r²SCAN+rVV10 predicts that the (102) surface of AgCd2AlTe4 in I-4 has a surface energy σ of 0.41 J m-2.

r2SCAN gives SrGa₂As₂O₇(112̄6) surface in R32 (remark: perhaps lowered by a distortion) a surface energy σ of 0.82 J m-2.